First-principles data

Within GGA-PBEsol, Au1 La1 S3 Sr1 (space group Cmcm, no. 63) is found to have a unit-cell volume of 567.6 Å³, a number of formula units Z of 4 and a volume per atom of 23.65 Å³.
Ge1 In1 (space group P4/mmm, no. 123) was studied in HSE, where its conventional cell volume equals 44.88 Å³ and its number of formula units Z equals 1.
Within r²SCAN, tungsten diselenide (space group P4<sub>2</sub>/mnm, no. 136) is found to have a unit cell volume (Z = 2) of 128.3 Å³.
Fe2Co3MnNi2 (space group Pmmm) was studied in GGA-PBEsol, where its unit cell volume equals 86.88 Å³ and its number of atoms in the cell equals 8.
Cu2 Sn1 Zr1 (space group P6<sub>3</sub>/mmc, no. 194) was studied in r²SCAN, where its volume of the unit cell equals 134.6 Å³ and its number of atoms in the cell equals 8.
Eu1 H2 Lu1 O4 (space group P2<sub>1</sub>/m, no. 11) was studied in r²SCAN+rVV10, where its unit cell volume (16 atoms) equals 174.7 Å³ and its volume per atom equals 10.92 Å³.
Within r²SCAN, Pb4 S3 Se2 Sn1 (space group I4mm, no. 107) is found to have a unit cell volume (Z = 2) of 550.5 Å³.
Within PET-OMat-S (machine-learned potential), Fe2 Ir4 Mn1 Ni5 (space group Pmmm, no. 47) is found to have a volume of the conventional unit cell of 149.0 Å³ and a number of atoms in the cell of 12.
tin disulfide (space group I4/mcm, no. 140) was studied in r²SCAN+rVV10, where its unit cell volume equals 266.6 Å³, its number of formula units Z equals 4 and its volume per atom equals 22.22 Å³.
Ir2AuZn4 (space group Cmmm) was studied in r²SCAN, where its conventional cell volume equals 214.6 Å³ and its number of formula units Z equals 2.
Within GGA-PBEsol, CaSeO4 (space group I41/amd) is found to have a conventional cell volume of 328.7 Å³ and a number of atoms in the cell of 24.
Hf1 Ni4 W1 (space group C2/m, no. 12) was studied in GGA-PBEsol, where its unit cell volume equals 154.7 Å³ and its number of formula units Z equals 2.
C1 Hf2 (space group R-3m, no. 166) was studied in GGA-PBEsol (remark: doubtful: two programs disagree under PBEsol), where its volume of the unit cell (hexagonal axes, 9 atoms) equals 143.4 Å³.
Hg1 Na2 Te1 (space group Fm-3m, no. 225) was studied in r²SCAN+rVV10, where its unit cell volume equals 426.6 Å³ and its number of atoms in the cell equals 16.
Al1 B1 Ga1 N3 (space group P3m1, no. 156) was studied in MACE-MPA-0 (machine-learned potential), where its cell volume V equals 56.16 Å³ and its number of formula units Z equals 1.
Within PET-OMat-S (machine-learned potential), half-Heusler ScAuSn (space group F-43m, no. 216) is found to have a cell volume (12 atoms) of 276.0 Å³.